Computed values

With optB86b-vdW, we obtain for C₄Mo₃Ti (Cmmm) a formation energy from the elements of -0.25 eV atom⁻¹.

With r2SCAN+U+rVV10, we obtain for Cl₈Co₂Rb₃ (R3̄m) a largest spin magnetic moment in an atom-centered sphere of 2.71 Bohr magnetons.

Calculations on ordered Mg₀.₅Cd₀.₅S (P4̄m2) with r2SCAN meta-GGA yield a stiffness coefficient c11 of 91.9 GPa, a stiffness coefficient c12 of 35.6 GPa, a stiffness coefficient c13 of 53.2 GPa, a stiffness coefficient c33 of 72.1 GPa, a stiffness coefficient c44 of 28.4 GPa and a stiffness coefficient c66 of 10.9 GPa.

Calculations on Bi₂CaSr₂ (P3̄m1) with r2SCAN+rVV10 yield an electron effective mass m_n* (density of states) of 0.13 m_e, an effective density of states at the conduction band edge at 300 K of 1.1e+18 cm⁻³, a splitting between the lowest and second-lowest conduction bands of 0.79 eV, a hole mass of 0.29 m_e, a valence band DOS mass of 0.77 m_e and a valence band effective density of states N_v at 300 K of 1.7e+19 cm⁻³.

Calculations on C₂₆H₃₀Cu₂N₄O₁₀ (P1̄) with r2SCAN+rVV10 yield a stiffness coefficient c11 of 39.6 GPa, a stiffness coefficient c12 of 25.1 GPa, a stiffness coefficient c13 of 9.3 GPa, a stiffness coefficient c22 of 27.5 GPa, a stiffness coefficient c23 of 15.4 GPa and a stiffness coefficient c33 of 35.8 GPa.

With r2SCAN meta-GGA, we obtain for Au₄Mg₂Rh (I4/mmm) a real part of the dielectric function at 633 nm of -6.7 and an imaginary part of the dielectric function at 633 nm of 17.

With r2SCAN meta-GGA, we obtain for BaLaN₆ReW (R3) a shear modulus G of 33.7 GPa and an elastic modulus of 93.1 GPa.

With B3LYP, we obtain for a neutral chlorine vacancy (VCl) (site 4 of 6) in Cl₃MoN (P1̄) (40-atom supercell) (remark: doubtful: the result may have an error that comes from the set-up or the analysis) a maximum site-projected spin moment of 0.356 Bohr magnetons.

With r2SCAN meta-GGA, we obtain for AgAu₆Ba₂Sn (C2/m) a real part of the dielectric function at 633 nm of -8.4 and an imaginary part of the dielectric function at 633 nm of 15.

With r2SCAN meta-GGA, we obtain for Zn2SiO4 (R-3) an E_above_hull of 0.0 meV atom⁻¹, an atomisation energy per atom of 4.97 eV atom⁻¹ and a ρ of 4.26 g/cc. Experimentally, it has a density of 4.17 g/cm³ (willemite, X-ray density from cell).

Calculations on AgPd₃S₄ (P4₂/m) with r2SCAN meta-GGA yield a NN Pd–S separation of 2.33 Å and a NN Ag–S separation of 2.53 Å.

With r2SCAN shifted to the HSE06 gap, we obtain for CuF₆GeLi (P3̄1c) a n_∞ of 1.53, an electronic dielectric constant of 2.36, a refractive index at 589 nm of 1.57, a Δn (long-wavelength limit) of 0.006, a birefringence (λ = 589 nm) of 0.011 and a direct absorption edge (α = 1 μm⁻¹) of 2.82 eV.

With r2SCAN meta-GGA, we obtain for Co5ZnAl2B2 (P4/mbm) a DOS at E_F of 0.27 per eV per atom.

With r2SCAN+D4, we obtain for Bi2Mo2O9 (P21/c) a formation energy from the elements of -1.89 eV atom⁻¹.

Calculations on Pb in place of Ge or Si at the interface of Si0.5Ge0.5 on Ge(001) (0.78×10¹⁴ per cm²) with r2SCAN meta-GGA (remark: the alloy is an ordered stand-in) yield a segregation energy from bulk Ge of -0.02 eV, an interfacial segregation energy relative to bulk Si₀.₅Ge₀.₅ of -0.03 eV and a shift in band alignment of Si₀.₅Ge₀.₅ with respect to germanium of 0.00 eV.

With r2SCAN+rVV10, we obtain for C₂₈H₄₀B₂N₈Ni (P1̄) a mean Bader charge on nitrogen atoms of -0.90 e, a mean Bader charge on hydrogen atoms of 0.01 e, a mean Bader charge on nickel atoms of 1.00 e, a mean Bader charge on boron atoms of 2.09 e and a mean Bader charge on carbon atoms of 0.06 e.